Calculations on PbPtO2 (lead platinum oxide) [Imma] with r²SCAN yield a mass per unit volume of 11.69 g cm⁻³, a decomposition energy (negative if stable) of 10 meV/atom and an E_coh per atom of 4.45 eV/atom.
Calculations on YPt5 intermetallic [P6/mmm] with GGA-PBEsol yield a mass per unit volume of 16.61 g cm⁻³, a mean NN distance of 2.721 Å, a cell length a of 5.276 Å, a lattice parameter c of 4.415 Å and an average distance between Pt and its 6 nearest neighbours of 2.664 Å.
Calculations on Zn2Sn5P4Cl4 [P2/m] with r²SCAN yield a mass per unit volume of 4.22 g cm⁻³, a decomposition energy (negative if stable) of 148 meV/atom, an E_coh per atom of 2.99 eV/atom and a density of states at the Fermi level of 0.25 per eV per atom.
With r²SCAN, we obtain for LiVO3 [R3c] a mass per unit volume of 3.73 g cm⁻³, a decomposition energy (negative if stable) of 26 meV/atom and an E_coh per atom of 5.46 eV/atom. Experiment gives LiVO3 (monoclinic, C2/c) a density of 3.0005 g/cm³.
With r2SCAN+U, we obtain for Ni2Co2O5 [C2/m] a mass per unit volume of 5.85 g cm⁻³ and a decomposition energy (negative if stable) of 86 meV/atom.
Calculations on NdFe4P12 (neodymium iron phosphide) [Im-3] with GGA-PBE yield a mass per unit volume of 5.15 g cm⁻³, a decomposition energy (negative if stable) of -10 meV/atom and a density of states at the Fermi level of 0.39 per eV per atom.
Calculations on GdCo2B6 (gadolinium cobalt boride) [Immm] with r²SCAN yield a mass per unit volume of 7.10 g cm⁻³, an E_coh per atom of 6.07 eV/atom and a density of states at the Fermi level of 0.283 per eV per atom.
Calculations on Ti2Cd [I4/mmm] with r²SCAN yield a mass per unit volume of 6.34 g cm⁻³, a decomposition energy (negative if stable) of -26 meV/atom, an E_coh per atom of 3.56 eV/atom and a density of states at the Fermi level of 0.56 per eV per atom.
With r2SCAN+rVV10, we obtain for La3Co intermetallic [Immm] a mass per unit volume of 6.26 g cm⁻³, a decomposition energy (negative if stable) of 86 meV/atom, an E_coh per atom of 4.37 eV/atom and a density of states at the Fermi level of 1.19 per eV per atom.
With r2SCAN+U, we obtain for Sr2FeRuO6 (strontium iron ruthenium oxide) [Fm-3m] a mass per unit volume of 5.87 g cm⁻³.
With r²SCAN, we obtain for ScZn2 intermetallic [Imma] a mass per unit volume of 5.68 g cm⁻³, an E_coh per atom of 2.73 eV/atom and a density of states at the Fermi level of 0.491 per eV per atom.
With r2SCAN+rVV10, we obtain for CaBr4 [R-3m] a mass per unit volume of 3.24 g cm⁻³, a decomposition energy (negative if stable) of 68 meV/atom and an E_coh per atom of 2.94 eV/atom.